Computed values

crystal; space group; system; theory; remark; result
AlN; -; complex of a Hf dopant on an Al site and a B dopant on an Al site; r²SCAN; -; "E_b (energy cost of separating the pair) for B_Al¹⁺ + Hf_Al¹⁺ -> (B_Al–Hf_Al)²⁺ -0.15 eV; E_b (energy cost of separating the pair) for B_Al⁰ + Hf_Al¹⁺ -> (B_Al–Hf_Al)¹⁺ 0.17 eV; E_b (energy cost of separating the pair) for B_Al⁰ + Hf_Al⁰ -> (B_Al–Hf_Al)⁰ 0.41 eV; E_b (energy cost of separating the pair) for B_Al⁰ + Hf_Al¹⁻ -> (B_Al–Hf_Al)¹⁻ 0.79 eV"
Th3Si2S; Immm; -; r²SCAN; -; "ρ_calc 8.21 g cm⁻³; energy relative to competing phases -6 meV/atom; cohesion energy 6.24 eV/atom; density of states at the Fermi level 0.54 per eV per atom"
trigonal Ti2O(01-11)/tetragonal Si3Ge(210) [diamond structure (310)] contact; -; -; r²SCAN+rVV10 with HSE06 band edges; this method failed a lab check: a barrier's change between two metals on one substrate; "n-SBH 0.46 eV; p-SBH 0.37 eV"
1L-MoTe2/1L-HfSe2; -; -; HSE06 with r²SCAN's spin-orbit shift; -; "calculated E_g(bottom layer) 1.13 eV; calculated E_g(top layer) 1.37 eV"
CsNa2Cu2Cl6; P-1; -; r²SCAN+rVV10; -; site-projected magnetic moment of Cu 0.35 μB
Sb2Te3; P-3m1; -; LDA; -; calculated minimum direct band gap 0.244 eV
BaAg2GeSe4; I222; conduction electrons; HSE06+SOC; -; "maximum S²σ/τ at 300 K for abs(S) ≥ 100 μV/K 4.3 ×10¹⁰ W/(m K² s); maximum S²σ/τ at 600 K for abs(S) ≥ 100 μV/K 12 ×10¹⁰ W/(m K² s); maximum S²σ/τ at 900 K for abs(S) ≥ 100 μV/K 23 ×10¹⁰ W/(m K² s)"
CaCuIn3; Pnma; -; r²SCAN; -; ΔH_f -0.34 eV/atom
SrSnSi3O9; P-6c2; hole carriers; HSE06+SOC; -; "thermopower at 300 K for a doping level of 1e+18 cm⁻³ 706 uV/K; thermopower at 300 K for a doping level of 1e+19 cm⁻³ 508 uV/K; thermopower at 300 K for a doping level of 1e+20 cm⁻³ 310 uV/K; thermopower at 300 K for a doping level of 1e+21 cm⁻³ 116 uV/K"
NiSnP; P21/c; -; HSE; -; calculated energy gap 0.00 eV
non-crystalline 19.8Ta2O5·33.5TiO2·46.7TeO2; -; -; r²SCAN+rVV10; a learned potential made the glass; "volumetric mass density 5.840 g cm⁻³; Young's modulus 71.192 GPa; avg. CN of cations 4.979; mean nearest-neighbour bond distance 1.946 Å; E_form -2.379 eV/atom"
KNa2CrF6; P21/c; -; r²SCAN+U; -; "electron effective mass m_n* (density of states) 30 m_0; conduction band effective density of states N_c at 300 K 4.1e+21 cm⁻³; separation between the lowest conduction band and the next one of the same spin 0.00 eV; exchange splitting between the conduction band minima of the two spin channels 0.83 eV; hole effective mass 45 m_0; m*_DOS,h 20 m_0"
KSn2Br5; I4/mcm; -; r²SCAN+rVV10; -; "largest phonon frequency in the Brillouin zone 188 cm⁻¹; highest long-wavelength LO phonon frequency ω_LO 187 cm⁻¹; mean phonon frequency 85 cm⁻¹; Debye temperature θ_D from the average phonon frequency 164 K; max. phononic bandgap width 0 cm⁻¹; vibrational energy at 0 K 15.9 meV/atom"
Ta3Ag; Cmmm; -; r²SCAN; -; V/N 17.8 Å3/atom
InAl5P3N3; P3m1; -; vdW-DF-cx; -; ΔH_f -0.64 eV/atom
InP(110) covered by Mo3Si; -; -; r²SCAN with HSE06 band edges; "this method failed a lab check: a barrier's change between two contacts on one III–V crystal; this method failed a lab check: a barrier's change between two nitrides or other such compounds on Si or Ge"; "n-SBH 0.22 eV; p-SBH 1.11 eV"